Simulation summary

1. C14H18N4O12Zn (P-1, No. 2): r2SCAN+rVV10 elastic tensor component C45 6.9 GPa, elastic tensor component C46 5.0 GPa, elastic tensor component C56 5.5 GPa
2. RhCoTiHf (F-43m, No. 216): r²SCAN elastic tensor component C11 262 GPa, elastic tensor component C12 129 GPa, elastic tensor component C44 68.1 GPa
3. ZnRhRuHf (Pmmm, No. 47): r²SCAN elastic tensor component C11 287 GPa, elastic tensor component C12 157 GPa, elastic tensor component C13 175 GPa, elastic tensor component C22 297 GPa, elastic tensor component C23 137 GPa, elastic tensor component C33 288 GPa
4. RuCoBa2O6 (C2/m, No. 12): r2SCAN+U elastic tensor component C11 226 GPa, elastic tensor component C12 77.6 GPa, elastic tensor component C13 75.4 GPa, elastic tensor component C22 199 GPa, elastic tensor component C23 64.5 GPa, elastic tensor component C33 255 GPa
5. osmium dioxide (P42/mnm, No. 136): r²SCAN elastic tensor component C11 346 GPa, elastic tensor component C12 297 GPa, elastic tensor component C13 223 GPa, elastic tensor component C33 690 GPa, elastic tensor component C44 116 GPa, elastic tensor component C66 272 GPa
6. CaYO4 (Cm, No. 8): r2SCAN and HSE06 elastic tensor component C46 10.1 GPa
7. Sn2RhLa (Cmcm, No. 63): r²SCAN elastic tensor component C44 39.1 GPa, elastic tensor component C55 38.9 GPa, elastic tensor component C66 12.8 GPa
8. Fe4Mo (I4/m, No. 87): r²SCAN elastic tensor component C16 19.3 GPa
9. Al6Ni6Ti (Immm, No. 71): r²SCAN elastic tensor component C11 305 GPa, elastic tensor component C12 72.3 GPa, elastic tensor component C13 100 GPa, elastic tensor component C22 352 GPa, elastic tensor component C23 73.2 GPa, elastic tensor component C33 305 GPa
10. LiTlCrO4 (P63): r²SCAN elastic tensor component C11 44.3 GPa, elastic tensor component C12 22.5 GPa, elastic tensor component C13 23.1 GPa, elastic tensor component C33 66.1 GPa, elastic tensor component C44 12.9 GPa
11. BiAu2SrSb (P21/m, No. 11): r2SCAN+rVV10 elastic tensor component C44 25.3 GPa, elastic tensor component C55 19.1 GPa, elastic tensor component C66 28.9 GPa, elastic tensor component C15 0.3 GPa, elastic tensor component C25 -4.8 GPa, elastic tensor component C35 3.5 GPa
12. BaBiF5 (C2/c): r²SCAN elastic tensor component C44 27.3 GPa, elastic tensor component C55 42.8 GPa, elastic tensor component C66 10.6 GPa, elastic tensor component C15 5.0 GPa, elastic tensor component C25 8.9 GPa, elastic tensor component C35 6.0 GPa